1. Na2CsNbO4 (I-42m), on the lattice of Na2TlNbO4: GGA-PBEsol lowest zone-centre optic mode frequency (negative when imaginary) 93.03 cm^-1, mean clamped-ion dielectric constant 3.157, zero-frequency electronic refractive index (directional average) 1.777, refractive index difference ne − no 0.022